First-principles data

We ran r²SCAN + spin-orbit coupling on electrons in SrHfGeO₅ [C2/c] and found that its Seebeck coefficient at 600 K (doping 1e+18 per cm³) is -483 μV/K, its Seebeck coefficient at 600 K (doping 1e+19 per cm³) is -288 μV/K and its Seebeck coefficient at 600 K (doping 1e+20 per cm³) is -117 μV/K.
When electrons in B₄C (tetraboron carbide) [Cm] is calculated with r²SCAN + spin-orbit coupling, the Seebeck coefficient at 600 K (doping 1e+18 per cm³) is -696 μV/K, the Seebeck coefficient at 600 K (doping 1e+19 per cm³) is -498 μV/K, the Seebeck coefficient at 600 K (doping 1e+20 per cm³) is -303 μV/K and the Seebeck coefficient at 600 K (doping 1e+21 per cm³) is -132 μV/K.
When electrons in huntite-type thulium aluminium borate is calculated with HSE06 hybrid DFT, the Seebeck coefficient at 600 K (doping 1e+18 per cm³) is -739 μV/K, the Seebeck coefficient at 600 K (doping 1e+19 per cm³) is -540 μV/K, the Seebeck coefficient at 600 K (doping 1e+20 per cm³) is -343 μV/K and the Seebeck coefficient at 600 K (doping 1e+21 per cm³) is -150 μV/K.
We ran HSE06 + spin-orbit coupling on holes in PbAl2S4 [Cccm] and found that its Seebeck coefficient at 600 K (doping 1e+18 per cm³) is 703 μV/K, its Seebeck coefficient at 600 K (doping 1e+19 per cm³) is 505 μV/K, its Seebeck coefficient at 600 K (doping 1e+20 per cm³) is 308 μV/K and its Seebeck coefficient at 600 K (doping 1e+21 per cm³) is 125 μV/K.
When holes in ordered ZnSe₀.₅S₀.₅ [R3m] is calculated with r²SCAN + spin-orbit coupling, the Seebeck coefficient at 600 K (doping 1e+18 per cm³) is 574 μV/K, the Seebeck coefficient at 600 K (doping 1e+19 per cm³) is 379 μV/K, the Seebeck coefficient at 600 K (doping 1e+20 per cm³) is 208 μV/K and the Seebeck coefficient at 600 K (doping 1e+21 per cm³) is 90 μV/K.
We ran HSE06 + spin-orbit coupling on electrons in B32 NaIn and found that its Seebeck coefficient at 600 K (doping 1e+18 per cm³) is -26 μV/K, its Seebeck coefficient at 600 K (doping 1e+19 per cm³) is -26 μV/K, its Seebeck coefficient at 600 K (doping 1e+20 per cm³) is -28 μV/K and its Seebeck coefficient at 600 K (doping 1e+21 per cm³) is -36 μV/K.
When electrons in Ag2Si2O5 [Pbcn] is calculated with r²SCAN + spin-orbit coupling, the Seebeck coefficient at 600 K (doping 1e+18 per cm³) is -524 μV/K, the Seebeck coefficient at 600 K (doping 1e+19 per cm³) is -327 μV/K, the Seebeck coefficient at 600 K (doping 1e+20 per cm³) is -147 μV/K and the Seebeck coefficient at 600 K (doping 1e+21 per cm³) is -42 μV/K.
When holes in LiMgAsO₄ [Pnma] is calculated with HSE06 + spin-orbit coupling, the Seebeck coefficient at 600 K (doping 1e+18 per cm³) is 741 μV/K, the Seebeck coefficient at 600 K (doping 1e+19 per cm³) is 543 μV/K, the Seebeck coefficient at 600 K (doping 1e+20 per cm³) is 347 μV/K and the Seebeck coefficient at 600 K (doping 1e+21 per cm³) is 165 μV/K.